DFT results

TiSn2O4 [P42/mbc]
functional: r2SCAN, of the electrons alone, at long wavelengths
double refraction: 0.053
refraction index: 2.546

hexagonal Mn3O8Sn [P6_3mc]
functional: r2SCAN+U and HSE06
C11: 288 GPa
C12: 93.0 GPa
C13: 88.7 GPa
C33: 203 GPa
C44: 61.0 GPa

orthorhombic IrSiSr [Cmce]
functional: r2SCAN
ε′(633 nm): -1.9
imaginary permittivity ε″ at 633 nm: 8.8

rhombohedral CrIr2Pd [R-3m]
functional: r2SCAN
near-Fermi-level density of states (DOS, window half-width ≈ 0.2 eV): 0.828 states/eV per atom
Fermi velocity averaged over the Fermi surface: 5.044 10⁵ m/s

monoclinic FePt2Sc [C2/m]
functional: r2SCAN
near-Fermi-level density of states (DOS, window half-width ≈ 0.4 eV): 0.518 states/eV per atom
spin polarisation of the electronic states near the Fermi level: -72.60 %
largest on-site spin moment: 3.001 μ_B

cubic Cd3I3Sb [Pm-3m]
functional: PET-OMat-S (machine-learned potential)
softest optical mode frequency at q = 0 (negative if unstable): 11.86 cm⁻¹

double perovskite Ba2MnWO6 [Fm-3m], (100) surface, ending in O over 2 Ba, from the bulk band edges
functional: r2SCAN+U
surface ionization energy: 3.24 eV

Si [Cmcm]
functional: HSE06
calculated minimum direct band gap: 1.87 eV
calculated band gap in the presence of spin-orbit coupling: 1.85 eV
lab value: Si (diamond structure, Fd-3m): band gap 1.12 eV; Si (phase not stated): smallest direct gap 3.4 eV (4.2 K, at the Γ point)

cubic AgAuCu4 [F-43m]
functional: r2SCAN
shear modulus: 44.8 GPa
Young's modulus: 122 GPa
Poisson coefficient: 0.36
density: 11.5 g/cm³
hydrostatic bulk modulus: 143 GPa
universal anisotropic index: 0.18

CoP2 [P21/c], Co vacancy, in the growth that favours it most
functional: r2SCAN with HSE06 band edges
remark: further charges may be stable
formation energy (charge +3, Fermi level at VBM): 4.08 eV
formation energy (charge +1, Fermi level at VBM): 3.63 eV
formation energy (charge 0, Fermi level at VBM): 4.12 eV

bytízite (Cu3SbSe3), missing Cu atom, 4c site (0.21, 0.25, 0.05), most favorable growth conditions for this defect
functional: r2SCAN with HSE06 band edges
formation energy (charge 0, Fermi level at VBM): 0.35 eV
formation energy (charge -1, Fermi level at VBM): 0.38 eV

monoclinic EuO8RbSe2 [C2/m]
functional: r2SCAN
ΔHf: -1.53 eV atom⁻¹

cubic O8Pd6Y [Fm-3m]
functional: r2SCAN
⟨q_Bader⟩(Y): 2.29 e
⟨q_Bader⟩(Pd): 0.95 e
⟨q_Bader⟩(O): -1.00 e

tetragonal Ba4KOSb3 [I4/mcm]
functional: r2SCAN+rVV10 shifted to the HSE06 gap
zero-frequency electronic refractive index: 2.67
ion-clamped dielectric constant: 7.14
index of refraction at 589 nm: 3.21
birefringence Δn at long wavelengths: 0.077
double refraction for 589 nm light: 0.155
direct absorption edge (α = 1 μm⁻¹): 2.00 eV

Co3InSnS2 [R-3m]
functional: r2SCAN
S NQCC (absolute value): 6.41 MHz
highest nuclear quadrupole resonance frequency of sulfur: 3.20 MHz

zinc-blende gallium phosphide, H in an interstitial position complexed with a missing P atom
functional: HSE06
remark: v_P–H_i can rearrange into a lower defect; v_P can rearrange into a lower defect
association energy for v_P (q = +1) + H_i (q = +1) → (v_P-H_i) (q = +2) (energy released on pairing): 1.37 eV
association energy for v_P (q = -1) + H_i (q = +1) → (v_P-H_i) (q = 0) (energy released on pairing): 2.00 eV
association energy for v_P (q = 0) + H_i (q = -1) → (v_P-H_i) (q = -1) (energy released on pairing): 1.97 eV

monoclinic NbPd2Te3 [P2_1/m]
functional: r2SCAN+rVV10
ε′(633 nm): 11
imaginary permittivity ε″ at 633 nm: 14

β-gallium oxide [C2/m], (010) in-plane biaxial strain of +1.5%
functional: r2SCAN
lattice constant a: 12.44 angstrom
unit-cell edge length b: 3.014 angstrom
c: 5.895 angstrom
density: 5.801 g/cm³
mean NN distance: 1.873 angstrom
shortest O–X distance (X in the first shell): 1.840 angstrom
lab value: Ga2O3 (C2/m): a = 4.982, c = 13.433 Å (298 K, on the paper's own axes); unstrained Ga2O3 (β, C2/m): density 5.9 g/cm³

rhombohedral Al2Cu3Zn2 [R-3m]
functional: r2SCAN
Fermi-level density of states: 0.26 per eV per atom

hexagonal PPtSm [P-6m2]
functional: r2SCAN
superconducting Tc at mu* = 0.10 in the absence of 4f moments: 0.86 K
superconducting Tc at mu* = 0.16 in the absence of 4f moments: 0.17 K

FeCoAlB2 [Amm2]
functional: r2SCAN
Fe 3d partial density of states at the Fermi level per eV per Fe atom: 0.81
Co 3d partial density of states at the Fermi level per eV per Co atom: 0.92
Al 3p partial density of states at the Fermi level per eV per Al atom: 0.090
B 2p partial density of states at the Fermi level per eV per B atom: 0.12

Mo6RhGa [Pm-3]
functional: r2SCAN
volume: 15.1 Å3/atom

tetragonal CaLa2Mg3 [P4/mmm]
functional: r2SCAN
La NQCC (absolute value): 5.69 MHz
highest nuclear quadrupole resonance frequency of lanthanum: 1.22 MHz

β-Li2SO4 [P21/c], holes
functional: r2SCAN + spin-orbit coupling
remark: The holes are so heavy that they may hop rather than move in bands, which the calculation assumes
peak thermoelectric power factor per relaxation time at 300 K: 7.8 ×10¹⁰ W/(m K² s)
peak thermoelectric power factor per relaxation time at 600 K: 8.3 ×10¹⁰ W/(m K² s)
peak thermoelectric power factor per relaxation time at 900 K: 7.7 ×10¹⁰ W/(m K² s)

CoAl(110) on top of NaF(001)
functional: r2SCAN+rVV10 with HSE06 band edges
electron barrier height: 3.75 eV

tetragonal GeNi5Si [P4/mmm]
functional: r2SCAN
shear modulus: 94.1 GPa
Young's modulus: 244 GPa
Poisson coefficient: 0.30
density: 8.15 g/cm³
hydrostatic bulk modulus: 203 GPa
universal anisotropic index: 0.37

Cmcm TiSi2(001)/F-43m CdTe(110)
functional: r2SCAN+rVV10 with HSE06 band edges
remark: this method failed a lab check: a barrier's change between two metals on one substrate
electron barrier height: 0.18 eV
hole barrier height: 1.11 eV

GeAsSe [C2/m], Br on Se's site, in the growth that favours it most
functional: r2SCAN+rVV10 with HSE06 band edges
remark: further charges may be stable
formation energy with the Fermi level at midgap: 1.24 eV

orthorhombic O4PdY2 [Pbca], T = 300 K
functional: r2SCAN
median vg of heat-carrying phonons along the direction of lowest κ: 2.7 km/s
median phonon lifetime (heat-carrying modes, minimum-κ direction): 8.9 ps

monoclinic Bi2PdSr2 [C2/m]
functional: r2SCAN+rVV10
Sr 4d partial density of states at the Fermi level per eV per Sr atom: 0.38
Pd 4d partial density of states at the Fermi level per eV per Pd atom: 0.30
Bi 6s partial density of states at the Fermi level per eV per Bi atom: 0.041
Bi 6p partial density of states at the Fermi level per eV per Bi atom: 0.74

lacunar spinel GaNb4Se8, compare: mixture
functional: RPBE against the same mixture relaxed again
RPBE energy relative to the mixture of competing phases: 29 meV per atom

triclinic MgO10V5 [P1]
functional: r2SCAN+U
C24: -19.4 GPa
C25: 7.3 GPa
C26: -8.8 GPa
C34: -1.7 GPa
C35: 1.6 GPa
C36: -12.5 GPa